Sc3Ga (#194) / r2SCAN meta-GGA / volume 21.1 Å³/atom
Sr2VO(PO4)2 (#9) / r2SCAN+U / bulk modulus 106 GPa
LiYbCu2P2 (P-3m1) / r2SCAN meta-GGA / field gradient's asymmetry (P) 0.01
MgVO(PO4) (#2) / HSE06 hybrid DFT / sizes of the largest moments within atomic spheres (V) 1.50 μB
ScB2C (#55) / r2SCAN meta-GGA (remark: metallic, and in good metals electrons carry most of the heat) / bulk over shear modulus 1.23 / longitudinal sound speed 10.9 km/s / transverse sound speed 6.83 km/s / mean sound speed 7.52 km/s / Debye temperature 1065 K / minimum lattice thermal conductivity 3.1 W/(m K)
magnesium tin nitride (#122), Ga_Sn, 1 out of 8 / B3LYP / calculated gap between filled and empty levels 0.000 eV / largest spin moment on one atom 0.160 μB
Imm2 SrSi6N8(010) on Fd-3m C(100) / r2SCAN+rVV10 with HSE06 band edges / valence offset (film less substrate) -1.19 eV / conduction offset (film less substrate) -2.05 eV
CuMn(PO4)2 (#11), (010) surface, outermost layer O, subsurface O, CuMnP2O4 and 2 O / r2SCAN meta-GGA / moment within spheres of topmost atoms (Cu) 0.69 μB / moment within spheres of topmost atoms (Mn) 2.54 μB
Hf3Pt3As4 (#220) / r2SCAN meta-GGA / calculated least direct gap slope with log volume -1.75 eV / hydrostatic bulk modulus 160 GPa
P21/c HfO2(11-1) on P21/m ZrSe3(101) / r2SCAN+rVV10 / work of separation 0.527 J/m² / shortest distance across 2.09 Å / interface dipole -0.181 eV
SrCu2Ag3 (R3m) / r2SCAN meta-GGA (remark: doubtful: the cell and its end members may not have kept one structure) / energy of mixing from SrAg5 and SrCu5 in the F-43m structure 91.43 meV/atom
Pd5Ga2 (#62), non-spin-polarized / r2SCAN meta-GGA / density 10.87 g/cm³ / cohesive energy 4.30 eV/atom / states at Fermi level 0.303 per eV per atom
K7BaY2B15O30 (#155), F_O, 18f site at (0.04, 0.15, 0.63) / DD-RSH-CAM / transition level above valence band (+1/0) 7.39 eV / transition level below conduction band (+1/0) 1.68 eV / transition level above valence band (0/-1) 7.77 eV / transition level below conduction band (0/-1) 1.30 eV
Y2PdZnO6 (#148) / r2SCAN meta-GGA / mean electron mass 2.19 m_e
V8C7 (#212) / r2SCAN meta-GGA / bulk modulus 262 GPa
Sr2Pd3Ge4Si (#115) / r2SCAN meta-GGA / electrons per atom (filled shells, Si 3p) 2.7 / band centre from the Fermi level (filled shells, Si 3p) -4.12 eV
AgV2(PO4)(P2O7) (#15) / r2SCAN+U / site moments (V) 1.52 μB
ScGa(BO3)2 (#148), holes in the valence band / r2SCAN with spin–orbit coupling / Seebeck coefficient at 900 K (doping 1e+18 per cm³) 876 μV/K / Seebeck coefficient at 900 K (doping 1e+19 per cm³) 677 μV/K / Seebeck coefficient at 900 K (doping 1e+20 per cm³) 479 μV/K / Seebeck coefficient at 900 K (doping 1e+21 per cm³) 282 μV/K
Sc6ZrTa (#25) / r2SCAN meta-GGA / volume 23.1 Å³/atom
KCuO (#139), (110) surface / r2SCAN meta-GGA / surface ionization energy 2.74 eV
Dy(OH)2Cl (#11) / r2SCAN+rVV10 / mean electron mass 0.96 m_e
Hf3PN6 (#36), electrons in the conduction band / r2SCAN with spin–orbit coupling (remark: The undoped crystal's own electrons and holes change the coefficient by 10 μV/K or more up to 10²¹ per cm³ at 300 K, up to 10²¹ at 600 K and up to 10²¹ at 900 K, and the second set's often at heavier doping and lower temperature too. Those values, of which some even have their sign reversed, hang on the overlap, and on giving electrons and holes the same relaxation time. r2SCAN can close a real gap. HSE06 gives these bands no gap) / Seebeck coefficient at 600 K (doping 1e+18 per cm³) -2 μV/K / Seebeck coefficient at 600 K (doping 1e+19 per cm³) -2 μV/K / Seebeck coefficient at 600 K (doping 1e+20 per cm³) -2 μV/K / Seebeck coefficient at 600 K (doping 1e+21 per cm³) 0 μV/K
CsTi3Bi5 (#191) / r2SCAN+rVV10 / colour CIELAB (L*) 69 / colour CIELAB (a*) -5 / colour CIELAB (b*) 1 / colour CIELAB (C*) 5
CaWON2 (#1) / HSE06 with spin–orbit coupling / undoped conductivity over relaxation time (900 K) 0.00044 ×10¹⁸ per Ω m s
MgGa2SnAs4 (#121), carriers: electrons / HSE06 with spin-orbit coupling where it matters, at 300 K / density-of-states mass of the electrons in HSE06 0.08 mₑ
hexagonal trinickel nitride, (10-10) plane strained biaxially by +2.4% / r2SCAN meta-GGA / density of states within about 0.2 eV of the Fermi level 0.581 states/eV per atom / energy relative to the unstrained cell 10.03 meV/atom / mean in-plane stress, positive in tension 6.733 GPa
In5GaP5As (P3m1) / optPBE-vdW / calculated gap between filled and empty levels 0.111 eV
Zr4Ta2C5 (#12), V_Zr[0], in the zirconium-rich limit / r2SCAN meta-GGA / unrelaxed formation energy 6.48 eV / change of net moment 0.0 μB
CuTi4N3 (#194) / r2SCAN meta-GGA / permittivity at 633 nm (ε1) -8.1 / permittivity at 633 nm (ε2) 27
ZrNiGe (Pnma) / Boltzmann equation in r2SCAN / share of the lattice thermal conductivity that is tunnelling between modes at 300 K by the Boltzmann equation in r2SCAN 1.88 % / mean width of the phonons, as a share of their frequency, at 300 K by the Boltzmann equation in r2SCAN 0.61 %
Y2VB6 (#191) / r2SCAN meta-GGA / colour CIELAB (L*) 73 / colour CIELAB (a*) 2 / colour CIELAB (b*) 7 / colour CIELAB (C*) 7
ZrNb3C4 (#221) / r2SCAN meta-GGA / volume 11.7 Å³/atom